cubic CdTe | r2SCAN+SOC | unit-cell volume (8 atoms): 282.0 Å³
K2TeO4 (space group I4/mmm, tetragonal) | LDA | unit-cell volume: 201.0 Å³ | number of formula units Z: 2
LiRuSi2O6 (space group R3, rhombohedral) | SOGGA | unit-cell volume (hexagonal axes): 253.3 Å³ | number of atoms in the cell: 30
Ag2PbS3 (space group Cmc21) | PBEsol | unit-cell volume: 589.1 Å³ | number of formula units Z: 4
CuPdSn6 (space group R-3, rhombohedral) | r2SCAN | unit-cell volume (hexagonal axes, Z = 3): 572.9 Å³
BeZn2SeTe2 (space group Imm2) | PBEsol | unit-cell volume (Z = 2): 286.7 Å³ | volume per atom: 23.89 Å³
rock-salt NbC | SCAN | unit-cell volume: 89.22 Å³ | number of formula units Z: 4 | volume per atom: 11.15 Å³
CrN (space group P63/mmc) | RPBE | unit-cell volume (Z = 2): 33.06 Å³ | volume per atom: 8.265 Å³
ThSiO4 (space group I41/a, tetragonal) | PBE0 | unit-cell volume: 287.0 Å³ | number of atoms in the cell: 24
HfMo2WN2 (space group P4mm, tetragonal) | PET-OMat-S (machine-learned potential) | unit-cell volume (6 atoms): 75.79 Å³ | volume per atom: 12.63 Å³
Mn3InC (space group Pm-3m, cubic) | r2SCAN | unit-cell volume: 68.15 Å³ | number of atoms in the cell: 5 | volume per atom: 13.63 Å³
K2AgNiBr6 (space group R-3, rhombohedral) | r2SCAN | unit-cell volume (hexagonal axes, 30 atoms): 843.4 Å³